Calculated properties

crystal	space group	functional	formation enthalpy [eV atom⁻¹]
Rb4PtSi2O7	P-1	r²SCAN	-2.2
MgAu3	Cmcm	r²SCAN	-0.4
Al4GeTe	P4/nmm	r2SCAN+rVV10	0.1
ThCr2Si2-type BaRh2As2	-	PBEsol	-0.8
AgNiF2	R-3m	r2SCAN+U+rVV10	-1.4
FeRu4Al5	P4/mmm	r²SCAN	-0.6
Ca2ZnO2ClBr	I4mm	vdW-DF-C09	-2.5
CaPtIn5	P4/mmm	r²SCAN	-0.5
ordered Hf2Ge0.5Si0.5	I422	HSE06	-0.8
ordered Sn0.25Ge0.5Si0.25	I-42d	r²SCAN	0.0
monazite-type lanthanum chromate(V)	-	r2SCAN+rVV10	-2.9
Li3ZrV2S6	C2/m	r²SCAN	-1.6